{"compound": "tetragonal CaScAu2", "space_group": "P4/mmm, tetragonal", "method": "r²SCAN", "electronic DOS at the Fermi energy [per eV per atom]": 0.63}
{"compound": "hexagonal Ca3RhIn3Sn2", "space_group": "P-62m, hexagonal", "method": "r²SCAN", "electronic DOS at the Fermi energy [per eV per atom]": 0.63}
{"compound": "monoclinic Sc6As3P2Se", "space_group": "C2/m, monoclinic", "method": "r²SCAN", "electronic DOS at the Fermi energy [per eV per atom]": 0.18}
{"compound": "hexagonal TcOs", "space_group": "P-6m2, hexagonal", "method": "r²SCAN", "electronic DOS at the Fermi energy [per eV per atom]": 0.70}